Compound  Theory  Remark  Result
a-La0.61Al0.39O1.39N0.073  r²SCAN+rVV10  a learned potential made the glass  harmonic vibrational heat capacity per unit mass at 100 K 0.184 J/g·K; harmonic vibrational heat capacity per unit mass at 150 K 0.265 J/g·K; harmonic vibrational heat capacity per unit mass at 200 K 0.324 J/g·K; harmonic vibrational heat capacity per unit mass at 250 K 0.368 J/g·K; harmonic vibrational heat capacity per unit mass at room temperature 0.400 J/g·K; harmonic vibrational heat capacity per unit mass at 400 K 0.442 J/g·K
a-Si50B50 (2.318 g/cc)  r²SCAN+rVV10  a learned potential made the glass  harmonic vibrational heat capacity per unit mass at 500 K 1.09 J/g·K; harmonic vibrational heat capacity per unit mass at 600 K 1.14 J/g·K
amorphous Si29Se40Te31  r²SCAN+rVV10  a learned potential made the glass  harmonic vibrational heat capacity per unit mass at 500 K 0.303 J/g·K; harmonic vibrational heat capacity per unit mass at 600 K 0.306 J/g·K
Fe67Y20B13 metallic glass  DFT-r2SCAN  a learned potential made the glass  harmonic vibrational heat capacity per unit mass at 500 K 0.425 J/g·K; harmonic vibrational heat capacity per unit mass at 600 K 0.430 J/g·K